Calculated properties

crystal; space group; theory; compression modulus [GPa]; observed
Ag₅Au₂Pd; Pbam, no. 55; GGA-PBEsol; 142; -
NaAl11O17; P63/mmc; r2SCAN0; 175; bulk modulus 150 GPa (beta alumina, ceramic, nominal composition)